DFT results

Crystal; Space group; Functional; Remark; Result
CsLiHgSe2 (cesium lithium mercury selenide); I-4m2; HSE06; -; "conventional cell volume 290.5 Å³; number of formula units Z 2"
scandium tantalate; I-4m2; r2SCAN; -; "conventional cell volume 157.8 Å³; number of formula units Z 2"
MgZn3O4 (magnesium zinc oxide); Pm-3m; LDA; -; "conventional cell volume 74.62 Å³; number of formula units Z 1"
GaIn2N2As; P3m1; MACE-MPA-0 (machine-learned potential); -; "conventional cell volume 109.8 Å³; number of formula units Z 1; volume per atom 18.30 Å³"
LiCuO2 (lithium copper oxide); C2/c; r2SCAN+U; -; conventional cell volume (Z = 24) 873.6 Å³
Zn2MoSiN4; Pm; r2SCAN; -; "conventional cell volume 165.6 Å³; number of formula units Z 2"
La-Pt-Au compound La2PtAu; Pmc21; PBEsol; -; "conventional cell volume (Z = 2) 202.5 Å³; volume per atom 25.32 Å³"
Sr2MnFeO6; Fm-3m; r2SCAN+U; -; conventional cell volume (40 atoms) 455.6 Å³
Cs2W3O9(TeO3); P63; rVV10; -; conventional cell volume (Z = 2) 591.8 Å³
Ta2NbTe6 (tantalum niobium telluride); C2/m; PBEsol; -; conventional cell volume (18 atoms) 459.2 Å³
Ca-Mn-Ir compound Ca2MnIr2; Immm; r2SCAN; -; conventional cell volume (10 atoms) 206.5 Å³
Dion–Jacobson CsBa2Ta3O10; -; r2SCAN; -; conventional cell volume (16 atoms) 249.8 Å³
In2NbVO8 (indium niobium vanadium oxide); I-4; SCAN; -; "conventional cell volume 269.1 Å³; number of atoms in the cell 24"
Mo-Rh-Cu compound Mo6RhCu; Pm-3; MACE-MPA-0 (machine-learned potential); -; conventional cell volume (8 atoms) 121.8 Å³
Rb3YBr6 (rubidium yttrium bromide); R-3; r2SCAN; -; "conventional cell volume (hexagonal axes, 30 atoms) 1238 Å³; volume per atom 41.26 Å³"
B2 ScRu; Pm-3m; HSE06; -; "conventional cell volume (2 atoms) 32.36 Å³; volume per atom 16.18 Å³"
Sr3CaSe8 (strontium calcium selenide); P2; PET-MAD-S 1.6+D3(BJ) (machine-learned potential); -; conventional cell volume (12 atoms) 335.1 Å³
CsNaCu6S4 (cesium sodium copper sulfide); Cm; r2SCAN; -; "conventional cell volume (24 atoms) 440.6 Å³; volume per atom 18.36 Å³"
corundum-type Mg4Ta2O9; P-3c1; SCAN; -; conventional cell volume (30 atoms) 319.2 Å³
Sc-Ag-Pd-In compound ScAgPdIn; F-43m; r2SCAN; -; "conventional cell volume 291.8 Å³; number of atoms in the cell 16"
Ba3OS2; C2/c; r2SCAN+rVV10; -; "conventional cell volume (48 atoms) 1449 Å³; volume per atom 30.19 Å³"
GaAlO3; P21/c; HSE06; -; conventional cell volume (Z = 4) 180.8 Å³
CaCuS2; P4/mmm; SevenNet-0 (machine-learned potential); -; "conventional cell volume 80.61 Å³; number of atoms in the cell 4"
Mg-Ti-Au-Cu compound MgTiAuCu; F-43m; r2SCAN; -; "conventional cell volume 252.6 Å³; number of formula units Z 4"
ScRuSb (scandium ruthenium antimonide); P42/mmc; r2SCAN; -; conventional cell volume (6 atoms) 124.2 Å³
Lu-Rh compound LuRh3; Pm-3m; r2SCAN; -; conventional cell volume (Z = 1) 62.72 Å³
Be2Hg8Se6TeS3; C2; r2SCAN; -; "conventional cell volume 1054 Å³; number of atoms in the cell 40"
LiMnSb (lithium manganese antimonide); P4/nmm; AM05; not the ground state; conventional cell volume (6 atoms) 126.5 Å³
KH2AsO2; Imm2; HSE06; -; "conventional cell volume 190.1 Å³; number of atoms in the cell 12"
Cu2Sn2Si3P6; I-42m; r2SCAN; -; conventional cell volume (Z = 4) 1076 Å³
Cs2TiAl2As4; P42/mcm; r2SCAN+rVV10; -; "conventional cell volume (Z = 2) 516.4 Å³; volume per atom 28.69 Å³"
Ba2LaNbO6 (barium lanthanum niobium oxide); R-3; PBEsol; -; "conventional cell volume (hexagonal axes) 474.9 Å³; number of formula units Z 3"